Calculated properties

Ni3Fe4(PO4)6 in P-1, triclinic; r²SCAN+U and HSE06; position of the strongest infrared absorption band 915 cm⁻¹; IR intensity of the most intense mode 4986 km/mol; total IR intensity 34515 km/mol; highest infrared-active longitudinal optical mode frequency 1249 cm⁻¹
beta-manganese dioxide in P42/mnm, tetragonal; r²SCAN+U and HSE06; position of the strongest infrared absorption band 614 cm⁻¹; IR intensity of the most intense mode 2014 km/mol; total IR intensity 5023 km/mol; highest infrared-active longitudinal optical mode frequency 832 cm⁻¹
MgAlON in Pca21, orthorhombic; r²SCAN; position of the strongest infrared absorption band 706 cm⁻¹; IR intensity of the most intense mode 557 km/mol; total IR intensity 3081 km/mol; highest infrared-active longitudinal optical mode frequency 879 cm⁻¹
CdC5ONH5Cl2 in C2/c, monoclinic; r²SCAN+rVV10 and r²SCAN; position of the strongest infrared absorption band 1534 cm⁻¹; IR intensity of the most intense mode 845 km/mol; total IR intensity 4134 km/mol; highest infrared-active longitudinal optical mode frequency 3490 cm⁻¹
Ga8As7P in F-43m, cubic; r²SCAN; position of the strongest infrared absorption band 267 cm⁻¹; IR intensity of the most intense mode 2148 km/mol; total IR intensity 3308 km/mol; highest infrared-active longitudinal optical mode frequency 344 cm⁻¹
hexagonal BaTcO3; r²SCAN and HSE06; position of the strongest infrared absorption band 523 cm⁻¹; IR intensity of the most intense mode 2633 km/mol; total IR intensity 6750 km/mol; highest infrared-active longitudinal optical mode frequency 731 cm⁻¹
ErBi2O4Br in P4/mmm, tetragonal; r²SCAN; position of the strongest infrared absorption band 269 cm⁻¹; IR intensity of the most intense mode 4327 km/mol; total IR intensity 6876 km/mol; highest infrared-active longitudinal optical mode frequency 546 cm⁻¹
Sr3Ge2B6O16 in P-1, triclinic; r²SCAN; position of the strongest infrared absorption band 868 cm⁻¹; IR intensity of the most intense mode 4168 km/mol; total IR intensity 21357 km/mol; highest infrared-active longitudinal optical mode frequency 1432 cm⁻¹
stephanite (Ag5SbS4); r²SCAN; position of the strongest infrared absorption band 207 cm⁻¹; IR intensity of the most intense mode 379 km/mol; total IR intensity 2067 km/mol; highest infrared-active longitudinal optical mode frequency 345 cm⁻¹
Ru2HfSi in Fm-3m, cubic; r²SCAN; position of the strongest infrared absorption band 197 cm⁻¹; IR intensity of the most intense mode 2528 km/mol; total IR intensity 4244 km/mol; highest infrared-active longitudinal optical mode frequency 310 cm⁻¹
Sr2MgSbAs in Cmc21, orthorhombic; r²SCAN+rVV10 and r²SCAN; position of the strongest infrared absorption band 258 cm⁻¹; IR intensity of the most intense mode 247 km/mol; total IR intensity 1275 km/mol; highest infrared-active longitudinal optical mode frequency 280 cm⁻¹
BaSrTeS in R3m, rhombohedral; r²SCAN+rVV10 and r²SCAN; position of the strongest infrared absorption band 159 cm⁻¹; IR intensity of the most intense mode 579 km/mol; total IR intensity 1085 km/mol; highest infrared-active longitudinal optical mode frequency 237 cm⁻¹